Simulation summary

formula & space group & system & method & result \\
\hline
LaY$_{3}$Se$_{4}$ & P6$_{3}$/mmc & - & r²SCAN+rVV10 & plasma frequency 3.46 eV; rms Fermi velocity 4.92 ×10⁵ m/s; resistivity times mean free path 22.4 ×10⁻¹⁶ Ω m²; lowest plasma frequency 3.04 eV; highest plasma frequency 4.19 eV; resistivity times mean free path along best axis 17.0 ×10⁻¹⁶ Ω m² \\
Y$_{6}$C$_{3}$Se$_{2}$ & C2/m & - & r²SCAN & computed band gap 0.0 eV \\
LaNiO$_{2}$(O$_{2}$) & P$\bar{1}$ & (011)-oriented surface, terminated by O over O, from the bulk band edges & r²SCAN+U & surface ionization energy 6.5 eV \\
Li$_{4}$NiTiO$_{6}$ & C2 & - & r²SCAN+U & electron density of states mass 6.8 m_e; effective density of conduction states at 300 K 4.4e+20 per cm³; distance to the next conduction band 0.13 eV; hole mass 2.5 m_e; hole density of states mass 3.3 m_e; effective density of valence states at 300 K 1.5e+20 per cm³ \\